We ran r²SCAN and HSE06 on CsRe(H3PO4)(HPO4)2 [#2] and found that its clamped-ion dielectric permittivity ε(∞) is 2.50, its phonon contribution to the static permittivity is 3.74, its refractive index (RI) is 1.58, its optical birefringence is 0.038, its reflectivity below the band gap is 0.051 and its α_e is 22.3 Å³ per formula unit.
As measured, SiC (hexagonal, P63mc) has a refractive index of 2.68 (single crystal, at 495.9 nm, 298 K). As measured, SiC (phase not stated) has a size of the birefringence of 0.043 (visible). As measured, SiC (α) has an electronic permittivity of 6.7 (from n squared). We ran HSE on 51R-SiC [R3m] and found that its clamped-ion dielectric permittivity ε(∞) is 6.44, its refractive index (RI) is 2.54, its optical birefringence is 0.050, its reflectivity below the band gap is 0.189 and its α_e is 3.18 Å³ per formula unit.
We ran r²SCAN and PBEsol+U on InCr5S8 [#12] (remark: has imaginary modes) and found that its clamped-ion dielectric permittivity ε(∞) is 12.3, its refractive index (RI) is 3.51, its optical birefringence is 0.280, its reflectivity below the band gap is 0.310, its α_e is 48.7 Å³ per formula unit and its wavenumber of the highest-lying longitudinal polar phonon is 387 1/cm.
When AgCrHfS4 [#74] is calculated with r²SCAN and HSE06, the clamped-ion dielectric permittivity ε(∞) is 7.62, the phonon contribution to the static permittivity is 12.2, the refractive index (RI) is 2.76, the optical birefringence is 0.036, the reflectivity below the band gap is 0.219 and the α_e is 23.4 Å³ per formula unit.
When CaMoO3 [#14] is calculated with r²SCAN+U and HSE06, the clamped-ion dielectric permittivity ε(∞) is 7.06, the phonon contribution to the static permittivity is 16.0, the refractive index (RI) is 2.66, the optical birefringence is 0.524, the reflectivity below the band gap is 0.205 and the α_e is 9.58 Å³ per formula unit.
When pyrochlore Y2V2O7 is calculated with PBEsol+U, the clamped-ion dielectric permittivity ε(∞) is 7.05, the phonon contribution to the static permittivity is 73.5, the refractive index (RI) is 2.65, the optical birefringence is 0.000, the reflectivity below the band gap is 0.205 and the α_e is 19.7 Å³ per formula unit.
When Bi4MgO9 [#13] is calculated with r²SCAN, the clamped-ion dielectric permittivity ε(∞) is 5.72, the phonon contribution to the static permittivity is 16.4, the refractive index (RI) is 2.39, the optical birefringence is 0.178, the reflectivity below the band gap is 0.168 and the α_e is 29.1 Å³ per formula unit.
When RhSbS [#198] is calculated with r²SCAN, the clamped-ion dielectric permittivity ε(∞) is 17.6, the phonon contribution to the static permittivity is 4.97, the refractive index (RI) is 4.20, the optical birefringence is 0.000, the reflectivity below the band gap is 0.379 and the α_e is 11.3 Å³ per formula unit.
When Lu4Zr3O12 [#1] is calculated with r²SCAN, the clamped-ion dielectric permittivity ε(∞) is 4.33, the phonon contribution to the static permittivity is 16.7, the refractive index (RI) is 2.08, the optical birefringence is 0.048, the reflectivity below the band gap is 0.123 and the α_e is 30.2 Å³ per formula unit.
As measured, CuGaS2 (I-42d) has an electronic permittivity of 6.15 (chalcopyrite). We ran r²SCAN on chalcopyrite CuGaS2 and found that its clamped-ion dielectric permittivity ε(∞) is 7.41, its lowest optical phonon frequency ω_opt(Γ) is 84 1/cm, its max. Gamma-point phonon frequency (incl. LO/TO splitting) is 390 1/cm and its mean infrared-active phonon frequency is 298 1/cm.
When CaLa2HfO6 [R3] is calculated with r²SCAN, the clamped-ion dielectric permittivity ε(∞) is 4.16, the phonon contribution to the static permittivity is 16.9, the refractive index (RI) is 2.04, the optical birefringence is 0.064, the reflectivity below the band gap is 0.117 and the α_e is 18.2 Å³ per formula unit.
When CaNi(SO4)2 [#12] is calculated with HSE, the clamped-ion dielectric permittivity ε(∞) is 2.66, the refractive index (RI) is 1.63, the optical birefringence is 0.023, the reflectivity below the band gap is 0.057 and the α_e is 12.4 Å³ per formula unit.
We ran HSE on CaBi2PtO6 [#146] and found that its clamped-ion dielectric permittivity ε(∞) is 5.66, its refractive index (RI) is 2.38, its optical birefringence is 0.045, its reflectivity below the band gap is 0.167 and its α_e is 20.6 Å³ per formula unit.
When KFeS2 [C2/c] is calculated with HSE, the clamped-ion dielectric permittivity ε(∞) is 4.51, the refractive index (RI) is 2.12, the optical birefringence is 0.525, the reflectivity below the band gap is 0.129 and the α_e is 12.9 Å³ per formula unit.
When Ca2MnF6 [#136] is calculated with r²SCAN+U and HSE06, the clamped-ion dielectric permittivity ε(∞) is 2.05, the phonon contribution to the static permittivity is 4.63, the refractive index (RI) is 1.43, the optical birefringence is 0.029, the reflectivity below the band gap is 0.031 and the α_e is 8.28 Å³ per formula unit.
When AgBiCuF6 [#15] is calculated with HSE, the clamped-ion dielectric permittivity ε(∞) is 2.69, the refractive index (RI) is 1.64, the optical birefringence is 0.124, the reflectivity below the band gap is 0.059 and the α_e is 11.7 Å³ per formula unit.
We ran HSE on FeGeS [#14] and found that its clamped-ion dielectric permittivity ε(∞) is 16.0, its refractive index (RI) is 4.00, its optical birefringence is 0.447, its reflectivity below the band gap is 0.360 and its α_e is 8.35 Å³ per formula unit.
When BiS2 [#4] is calculated with r²SCAN and r²SCAN+rVV10, the clamped-ion dielectric permittivity ε(∞) is 12.1, the phonon contribution to the static permittivity is 37.8, the refractive index (RI) is 3.47, the optical birefringence is 0.239, the reflectivity below the band gap is 0.306 and the α_e is 13.5 Å³ per formula unit.
When La3Si2O7Cl3 [#4] is calculated with r²SCAN, the clamped-ion dielectric permittivity ε(∞) is 3.59, the phonon contribution to the static permittivity is 10.1, the refractive index (RI) is 1.90, the optical birefringence is 0.030, the reflectivity below the band gap is 0.096 and the α_e is 27.2 Å³ per formula unit.
When LiNbO3 (R3c) is measured, the electronic permittivity is 4.5 (single crystal, at 1060 nm, square of refractive index at 1.06 um), the refractive index is 2.3 (single crystal, birefringent) and the size of the birefringence is 0.09 (single crystal, at 589 nm). When paraelectric LiNbO3 [R-3c] is calculated with HSE, the clamped-ion dielectric permittivity ε(∞) is 5.22, the refractive index (RI) is 2.28, the optical birefringence is 0.095, the reflectivity below the band gap is 0.153 and the α_e is 7.41 Å³ per formula unit.
When YScO2Se [#11] is calculated with r²SCAN, the clamped-ion dielectric permittivity ε(∞) is 5.28, the phonon contribution to the static permittivity is 11.9, the refractive index (RI) is 2.30, the optical birefringence is 0.162, the reflectivity below the band gap is 0.155 and the α_e is 12.1 Å³ per formula unit.
We ran HSE on Na4GeO4 [#2] and found that its clamped-ion dielectric permittivity ε(∞) is 2.46, its refractive index (RI) is 1.57, its optical birefringence is 0.010, its reflectivity below the band gap is 0.049 and its α_e is 9.46 Å³ per formula unit.
We ran r²SCAN+U and HSE06 on Ba3MnGe2O8 [#164] (remark: has imaginary modes) and found that its clamped-ion dielectric permittivity ε(∞) is 3.48, its refractive index (RI) is 1.87, its optical birefringence is 0.062, its reflectivity below the band gap is 0.091, its α_e is 23.3 Å³ per formula unit and its wavenumber of the highest-lying longitudinal polar phonon is 877 1/cm.
We ran HSE on CuMnGaSe3 [Cm] and found that its clamped-ion dielectric permittivity ε(∞) is 6.85, its refractive index (RI) is 2.62, its optical birefringence is 0.033, its reflectivity below the band gap is 0.200 and its α_e is 21.6 Å³ per formula unit.
When Na2ZnGeO4 [Pc] is calculated with r²SCAN, the clamped-ion dielectric permittivity ε(∞) is 2.88.
When Ba2ZnN2 [#139] is calculated with HSE, the clamped-ion dielectric permittivity ε(∞) is 5.66, the refractive index (RI) is 2.38, the optical birefringence is 0.494, the reflectivity below the band gap is 0.167 and the α_e is 16.3 Å³ per formula unit.
In experiments on CaMg(PO4)F (C2/c), the refractive index is 1.594 (isokite, at 589 nm, monoclinic). When CaMg(PO4)F [#15] is calculated with HSE, the clamped-ion dielectric permittivity ε(∞) is 2.56, the refractive index (RI) is 1.60, the optical birefringence is 0.029, the reflectivity below the band gap is 0.053 and the α_e is 7.42 Å³ per formula unit.
We ran r²SCAN+U and HSE06 on GeVMoO6 [Pc] and found that its clamped-ion dielectric permittivity ε(∞) is 7.47, its phonon contribution to the static permittivity is 17.6, its refractive index (RI) is 2.73, its optical birefringence is 0.159, its reflectivity below the band gap is 0.216 and its α_e is 15.0 Å³ per formula unit.
We ran HSE on K2SeBr6 [#225] and found that its clamped-ion dielectric permittivity ε(∞) is 4.36, its refractive index (RI) is 2.09, its optical birefringence is 0.000, its reflectivity below the band gap is 0.124 and its α_e is 35.0 Å³ per formula unit.
We ran HSE on ZrSn2F8 [#12] and found that its clamped-ion dielectric permittivity ε(∞) is 2.71, its refractive index (RI) is 1.65, its optical birefringence is 0.054, its reflectivity below the band gap is 0.060 and its α_e is 15.9 Å³ per formula unit.
Experimentally, ZnGeP2 (I-42d) has an electronic permittivity of 10.07 (chalcopyrite), a refractive index of 3.14 (at 2300 nm) and a size of the birefringence of 0.04 (at 10600 nm). When chalcopyrite-type ZnGeP2 is calculated with HSE, the clamped-ion dielectric permittivity ε(∞) is 9.67, the refractive index (RI) is 3.11, the optical birefringence is 0.036, the reflectivity below the band gap is 0.263 and the α_e is 14.1 Å³ per formula unit.
In experiments on AlAsO4 (P3121), the refractive index is 1.596 (trigonal, at 589.6 nm). When α-AlAsO4 is calculated with HSE, the clamped-ion dielectric permittivity ε(∞) is 2.49, the refractive index (RI) is 1.58, the optical birefringence is 0.013, the reflectivity below the band gap is 0.050 and the α_e is 6.53 Å³ per formula unit.